Calculations on zincblende cadmium(II) selenide in F-43m with a model fitted to full electron-phonon transport (PBEsol, on bands fitted to HSE06's, with spin-orbit coupling) yield a p-type PF_max (averaged over directions, model fitted to full electron-phonon matrix elements) of 11 μW/(cm K²).
Calculations on Hf2Sn3Se10 in C2/m with SG4 (remark: doubtful: it includes the strain energy of another functional's geometry) yield a formation energy from the elements of -0.68 eV atom⁻¹.
Calculations on electrons in CaAl4O7 in C2/c with HSE06 with spin–orbit coupling yield a S at carrier concentration 1e+18 cm⁻³ and T = 900 K of -535 μV/K, a S at carrier concentration 1e+19 cm⁻³ and T = 900 K of -338 μV/K and a S at carrier concentration 1e+20 cm⁻³ and T = 900 K of -156 μV/K.
Calculations on N6 Sc1 Ti5 in C2/m with r²SCAN yield a volumetric mass density of 5.23 g cm⁻³, an energy above the convex hull of competing phases of 9 meV atom⁻¹, a cohesive energy per atom of 6.66 eV atom⁻¹ and a DOS at the Fermi level of 0.36 per eV per atom.
Calculations on Co3 La2 O9 Sr1 in P-1 with HSE06 yield a calculated bandgap E_g for a single spin orientation of 3.06 eV.
With PBEsol, we obtain for Al2 Na2 P2 S1 in C2/m a min. optical phonon freq. at Γ (imag. as negative) of 70.58 cm^-1, an average high-frequency dielectric constant of 6.260, a mean phonon thermal conductivity κ_ph at a temperature of 300 K of 1.694 W m-1 K-1, an orientation-averaged phonon thermal conductivity at room temperature for isotopically pure material of 1.695 W m-1 K-1 and a directionally averaged long-wavelength refractive index of 2.502.
Calculations on P on As's site in Ga4As3P in P-43m (in the growth that favours it most) with r2SCAN with HSE06 band edges yield a defect formation energy with E_F halfway between the VBM and CBM of 0.01 eV.
Calculations on tin dioxide (101) (P4_2/mnm) on top of bismuth oxide (010) (P2_1/c) with r2SCAN+rVV10 with HSE06 band edges yield a valence band offset ΔE_v (positive if lower in Bi2O3) of -1.65 eV.
Calculations on austenitic Ni2FeGa with r²SCAN yield a formation energy from the elements of -0.23 eV atom⁻¹.
Calculations on a rhenium atom occupying a lithium lattice site (Re_Li) in lithium niobite (LiNbO2) (1 in 8) with r2SCAN-L yield a ΔE_sub of 8.96 eV.
With r²SCAN, we obtain for Ca1 Cd2 Pt1 in Pnma a formation energy from the elements of -0.62 eV atom⁻¹.
Calculations on Ge1 La5 Ru2 in I4/mcm with r²SCAN yield a mean atoms-in-molecules (AIM) charge on La of 1.04 e, a mean atoms-in-molecules (AIM) charge on Ru of -1.67 e and a mean atoms-in-molecules (AIM) charge on Ge of -1.88 e.